| Crystal | Symmetry | Case | Functional | Remark | Result |
|---|---|---|---|---|---|
| Al2B2BaO7 | R32 | N_O defect, site 18f at 0.03 0.57 0.93 | r2SCAN with HSE06 band edges | - | number of unpaired electrons (q = +1) 2; number of unpaired electrons (q = 0) 1; number of unpaired electrons (q = -1) 0.00 |
| Ag2BiGeS4 | Pmn21 | - | r2SCAN+rVV10 | elastically unstable | elastic stiffness C44 -5.6 GPa; elastic stiffness C55 5.0 GPa; elastic stiffness C66 14.0 GPa |
| O10PSb5 | P212121 | - | r²SCAN | - | vibrational frequency with the highest IR intensity 957 cm^-1; intensity of the strongest IR band 1128 km/mol; sum of infrared (IR) band intensities 15869 km/mol; maximum polar LO phonon wavenumber 1068 cm^-1 |
| Li8SnO6 | R-3 | - | r²SCAN | - | rms vibrational amplitude of lithium along a single axis at T = 298 K 0.107 Å; rms vibrational amplitude of tin along a single axis at T = 298 K 0.058 Å; rms vibrational amplitude of oxygen along a single axis at T = 298 K 0.079 Å |
| ZnNi2In | P63/mmc | - | OFR2 | - | DOS near EF (about ±0.2 eV) 0.560 states/eV per atom |
| Ba8Sb4H2O | I4/mmm | - | r²SCAN | - | formation energy per atom -1.42 eV/atom |
| F6NO2Ru | Cmmm | - | HSE06 | - | calculated band gap 3.85 eV |
| Mg2Sc | Cmcm | - | r²SCAN | - | closest Mg–Mg contact distance 3.16 Å; minimum scandium–magnesium bond distance d_min 3.17 Å |
| CoGeNb2 | P21/m | - | r²SCAN | - | PDOS(EF) of niobium 4d orbitals per eV per atom of Nb 0.73; PDOS(EF) of cobalt 3d orbitals per eV per atom of Co 0.83; PDOS(EF) of germanium 4s orbitals per eV per atom of Ge 0.014; PDOS(EF) of germanium 4p orbitals per eV per atom of Ge 0.15 |
| CaMnO2 | Fd-3m | - | r2SCAN+U | - | modulus of elasticity in shear 65.8 GPa; Young's modulus (Y) 170 GPa; Poisson ratio (ν) 0.29; density ρ 4.28 g/cc; B 135 GPa; elastic anisotropy index Aᵁ 0.29 |
| HP-Bi2O3 | P31c | electrons | r2SCAN + spin-orbit coupling | - | thermopower at room temperature for a doping level of 1e+18 cm⁻³ -367 μV K⁻¹; thermopower at room temperature for a doping level of 1e+19 cm⁻³ -179 μV K⁻¹; thermopower at room temperature for a doping level of 1e+20 cm⁻³ -52 μV K⁻¹; thermopower at room temperature for a doping level of 1e+21 cm⁻³ -38 μV K⁻¹ |
| Hf3V4N7 | C2/m | - | LDA | doubtful: it includes the strain energy of another functional's geometry | formation energy per atom -1.93 eV/atom |